Simulation summary

According to r²SCAN+SOC, monoclinic CuInMg₂Se₄ (space group #8) (remark: The undoped crystal's own electrons and holes change the coefficient by 10 μV/K or more up to 10¹⁸ per cm³ at 300 K, up to 10¹⁹ at 600 K and up to 10²⁰ at 900 K, and the second set's often at heavier doping and lower temperature too. Those values, of which some even have their sign reversed, hang on the gap, and on giving electrons and holes the same relaxation time. r2SCAN usually makes a gap too narrow. HSE06 gives these bands a gap of 1.02 eV) has a Seebeck coefficient S of the undoped material at 300 K of -292 μV K⁻¹, a Seebeck coefficient S of the undoped material at 600 K of -155 μV K⁻¹ and a Seebeck coefficient S of the undoped material at 900 K of -120 μV K⁻¹.

According to HSE06+SOC, β-SSn (space group #63) has a Seebeck coefficient S of the undoped material at 300 K of 272 μV K⁻¹, a Seebeck coefficient S of the undoped material at 600 K of 127 μV K⁻¹ and a Seebeck coefficient S of the undoped material at 900 K of 70 μV K⁻¹.

According to HSE06+SOC, tetragonal Cu₃NbO₄ (space group #121) has a Seebeck coefficient S of the undoped material at 900 K of -669 μV K⁻¹.

According to r²SCAN+SOC, AgAu3S2 (space group R-3m) has an intrinsic Seebeck coefficient along the a axis at 900 K of -486 μV K⁻¹ and an intrinsic S_cc(900 K) of -811 μV K⁻¹.

According to r²SCAN+SOC, tetragonal BaFSbZn (space group #129) (remark: The undoped crystal's own electrons and holes change the coefficient by 10 μV/K or more up to 10²⁰ per cm³ at 300 K, up to 10²⁰ at 600 K and up to 10²¹ at 900 K, and the second set's often at heavier doping and lower temperature too. Those values, of which some even have their sign reversed, hang on the overlap, and on giving electrons and holes the same relaxation time. r2SCAN can close a real gap) has a Seebeck coefficient S of the undoped material at 300 K of -7 μV K⁻¹ and a Seebeck coefficient S of the undoped material at 900 K of 4 μV K⁻¹.

At the r²SCAN+SOC level, tetragonal C₂Ca (space group #139) shows a Seebeck coefficient S of the undoped material at 900 K of -708 μV K⁻¹.

At the HSE06+SOC level, AgBiZrS4 (space group Imma) shows a Seebeck coefficient S of the undoped material at 900 K of 75 μV K⁻¹.

At the r²SCAN+SOC level, rhombohedral BaGe₇P₁₂ (space group #148) (remark: The undoped crystal's own electrons and holes change the coefficient by 10 μV/K or more up to 10¹⁸ per cm³ at 900 K, and the second set's often at heavier doping and lower temperature too. Those values hang on the gap, and on giving electrons and holes the same relaxation time. r2SCAN usually makes a gap too narrow. HSE06 gives these bands a gap of 1.62 eV) shows a Seebeck coefficient S of the undoped material at 900 K of 102 μV K⁻¹.

At the HSE06+SOC level, monoclinic AuGe₂S₂ (space group #12) shows a Seebeck coefficient S of the undoped material at 300 K of 16 μV K⁻¹, a Seebeck coefficient S of the undoped material at 600 K of 22 μV K⁻¹ and a Seebeck coefficient S of the undoped material at 900 K of 23 μV K⁻¹.

According to r²SCAN+SOC, rhombohedral AsCuO₃ (space group #148) (remark: The undoped crystal's own electrons and holes change the coefficient by 10 μV/K or more up to 10²¹ per cm³ at 300 K, up to 10²¹ at 600 K and up to 10²¹ at 900 K, and the second set's often at heavier doping and lower temperature too. Those values, of which some even have their sign reversed, hang on the overlap, and on giving electrons and holes the same relaxation time. r2SCAN can close a real gap. HSE06 gives these bands a gap of 0.80 eV; The holes are so heavy that they may hop rather than move in bands, which the calculation assumes) has an intrinsic Seebeck coefficient along the a axis at 300 K of -51 μV K⁻¹, an intrinsic Seebeck coefficient along the a axis at 600 K of -63 μV K⁻¹, an intrinsic Seebeck coefficient along the a axis at 900 K of -68 μV K⁻¹, an intrinsic S_cc(300 K) of -33 μV K⁻¹, an intrinsic S_cc(600 K) of -54 μV K⁻¹ and an intrinsic S_cc(900 K) of -61 μV K⁻¹.

At the r²SCAN+SOC level, monoclinic Br₄Nb (space group #12) (remark: The undoped crystal's own electrons and holes change the coefficient by 10 μV/K or more up to 10¹⁸ per cm³ at 600 K and up to 10¹⁹ at 900 K, and the second set's often at heavier doping and lower temperature too. Those values, of which some even have their sign reversed, hang on the gap, and on giving electrons and holes the same relaxation time. r2SCAN usually makes a gap too narrow. HSE06 gives these bands a gap of 1.75 eV; The holes are so heavy that they may hop rather than move in bands, which the calculation assumes) shows a Seebeck coefficient S of the undoped material in its most conductive direction at 600 K of -936 μV K⁻¹, a Seebeck coefficient S of the undoped material in its most conductive direction at 900 K of -653 μV K⁻¹, a thermoelectric power of the undoped crystal along its second-best conducting axis at 600 K of -566 μV K⁻¹, a thermoelectric power of the undoped crystal along its second-best conducting axis at 900 K of -371 μV K⁻¹, a thermopower S at 600 K (undoped, direction of third-highest electrical conductivity) of -797 μV K⁻¹ and a thermopower S at 900 K (undoped, direction of third-highest electrical conductivity) of -568 μV K⁻¹.

At the r²SCAN+SOC level, Cu3TaTeSe2S (space group Cm) shows a Seebeck coefficient S of the undoped material in its most conductive direction at 900 K of 256 μV K⁻¹, a thermoelectric power of the undoped crystal along its second-best conducting axis at 900 K of 162 μV K⁻¹ and a thermopower S at 900 K (undoped, direction of third-highest electrical conductivity) of 255 μV K⁻¹.

At the r²SCAN+SOC level, orthorhombic Na₂S₅ (space group #62) shows an intrinsic Seebeck coefficient along the a axis at 900 K of -112 μV K⁻¹ and an intrinsic S_cc(900 K) of -398 μV K⁻¹.

At the r²SCAN+SOC level, orthorhombic B₇Tb₃W (space group #63) (remark: The undoped crystal's own electrons and holes change the coefficient by 10 μV/K or more up to 10²¹ per cm³ at 300 K, up to 10²¹ at 600 K and up to 10²¹ at 900 K, and the second set's often at heavier doping and lower temperature too. Those values, of which some even have their sign reversed, hang on the overlap, and on giving electrons and holes the same relaxation time. r2SCAN can close a real gap. In the DFT code and without spin-orbit coupling, HSE06 gives these bands no gap) shows an intrinsic S_cc(300 K) of -25 μV K⁻¹, an intrinsic S_cc(600 K) of -2 μV K⁻¹ and an intrinsic S_cc(900 K) of 4 μV K⁻¹.

At the r²SCAN+SOC level, orthorhombic Cu₂S₂Se₂SnZn (space group #42) (remark: The undoped crystal's own electrons and holes change the coefficient by 10 μV/K or more up to 10¹⁸ per cm³ at 300 K, up to 10¹⁹ at 600 K and up to 10²⁰ at 900 K, and the second set's often at heavier doping and lower temperature too. Those values, of which some even have their sign reversed, hang on the gap, and on giving electrons and holes the same relaxation time. r2SCAN usually makes a gap too narrow. HSE06 gives these bands a gap of 0.82 eV) shows an intrinsic Seebeck coefficient along the a axis at 300 K of -67 μV K⁻¹, an intrinsic Seebeck coefficient along the a axis at 600 K of -34 μV K⁻¹, an intrinsic Seebeck coefficient along the a axis at 900 K of -29 μV K⁻¹, an undoped b-axis Seebeck coefficient at 300 K of -260 μV K⁻¹, an undoped b-axis Seebeck coefficient at 600 K of -145 μV K⁻¹ and an undoped b-axis Seebeck coefficient at 900 K of -128 μV K⁻¹.

According to r²SCAN+SOC, HgCd5O6 (space group C2/m) (remark: The undoped crystal's own electrons and holes change the coefficient by 10 μV/K or more up to 10²¹ per cm³ at 300 K, up to 10²¹ at 600 K and up to 10²¹ at 900 K, and the second set's often at heavier doping and lower temperature too. Those values hang on the overlap, and on giving electrons and holes the same relaxation time. r2SCAN can close a real gap) has a Seebeck coefficient S of the undoped material at 300 K of 3 μV K⁻¹, a Seebeck coefficient S of the undoped material at 600 K of 2 μV K⁻¹ and a Seebeck coefficient S of the undoped material at 900 K of -1 μV K⁻¹.